Simulation summary

Compound, Space group, Functional, Result
YTeF, Cmcm, HSE06, volume of the conventional unit cell 299.1 Å³; number of atoms in the cell 12
trigonal SnAlTe3, "P-31m, No. 162", r2SCAN+rVV10, cell volume V (10 atoms) 322.8 Å³